First-principles data

Task: estimate the DFT (PBEsol) result for TiHf3C3N (R3m).
Answer: unit-cell volume (hexagonal axes, 24 atoms) 275.8 Å³

Task: estimate the HSE06 hybrid DFT result for Ni2Cd3 (P-3m1).
Answer: unit-cell volume (5 atoms) 87.69 Å³ and volume per atom 17.54 Å³

Q: What does DFT (PBEsol) give for La5SbBi4 (I4/m)?
A: The unit-cell volume is 696.7 Å³ and the number of formula units Z is 2.

Task: estimate the MACE-MPA-0 (machine-learned potential) result for MgCdZn2O4 (Pm).
Answer: unit-cell volume 107.1 Å³ and number of formula units Z 1

Q: What does r²SCAN+rVV10 give for Rb3Pa3TiS8 (R-3m)?
A: The unit-cell volume (hexagonal axes) is 1261 Å³, the number of atoms in the cell is 45 and the volume per atom is 28.02 Å³.

Q: What does PET-OMat-S (machine-learned potential) give for lithium zinc nitride (P4/nmm)?
A: The unit-cell volume (Z = 2) is 62.92 Å³.

Q: What does r²SCAN+rVV10 give for ScNbGe2F6 (Amm2)?
A: The unit-cell volume is 290.1 Å³, the number of atoms in the cell is 20 and the volume per atom is 14.50 Å³.

Q: What does r²SCAN+rVV10 give for KReP2 (P63/mmc)?
A: The unit-cell volume is 150.9 Å³ and the number of formula units Z is 2.

Q: What does WC give for CsHTe3 (P21)?
A: The unit-cell volume (Z = 2) is 362.2 Å³ and the volume per atom is 36.22 Å³.

Task: estimate the MACE-MPA-0 (machine-learned potential) result for spinel cobalt(II) orthosilicate.
Answer: unit-cell volume (56 atoms) 560.0 Å³ and volume per atom 10.00 Å³

Q: What does HSEsol give for Sc2InTe (R-3m)?
A: The unit-cell volume (hexagonal axes) is 291.0 Å³ and the number of formula units Z is 3.

Task: estimate the rev-vdW-DF2 result for InAgO (Pma2).
Answer: unit-cell volume (12 atoms) 229.3 Å³

Q: What does r²SCAN+rVV10 give for AuTe2Br (Cmcm)?
A: The unit-cell volume (16 atoms) is 460.8 Å³.

Task: estimate the DFT (PBE) result for jadeite (NaAlSi2O6) (C2/c).
Answer: unit-cell volume (40 atoms) 418.0 Å³

Q: What does r2SCAN meta-GGA give for Cs2SnI6 (Fm-3m)?
A: The unit-cell volume is 1660 Å³ and the number of formula units Z is 4.

Task: estimate the DFT (PBE) result for anti-Ruddlesden-Popper Ca4Sb2O (I4/mmm).
Answer: unit-cell volume (14 atoms) 363.3 Å³ and volume per atom 25.95 Å³

Q: What does DFT (PBEsol) give for calcium peroxide (I4/mmm)?
A: The unit-cell volume is 71.47 Å³, the number of atoms in the cell is 6 and the volume per atom is 11.91 Å³.

Task: estimate the PET-OMAD-S (machine-learned potential) result for Ge3SiO8 (C2/m).
Answer: unit-cell volume 216.2 Å³ and number of formula units Z 2

Q: What does r²SCAN+U give for LiWP2O7 (P21)?
A: The unit-cell volume is 278.7 Å³, the number of atoms in the cell is 22 and the volume per atom is 12.67 Å³.

Task: estimate the rev-vdW-DF2 result for AlB2-type LuB2 (P6/mmm).
Answer: unit-cell volume (Z = 1) 33.00 Å³

Task: estimate the MACE-MPA-0 (machine-learned potential) result for Zn2InGaAl2O8 (Pm).
Answer: unit-cell volume 154.8 Å³, number of formula units Z 1 and volume per atom 11.06 Å³

Task: estimate the r²SCAN+U+rVV10 result for MnIn2Br4 (Fddd).
Answer: unit-cell volume (Z = 8) 2018 Å³

Q: What does DFT (PBE) give for tungstic oxide (P-421m)?
A: The unit-cell volume (Z = 4) is 229.6 Å³.

Task: estimate the HSE06 hybrid DFT result for SrAg2GaIn (Imm2).
Answer: unit-cell volume (10 atoms) 241.6 Å³ and volume per atom 24.16 Å³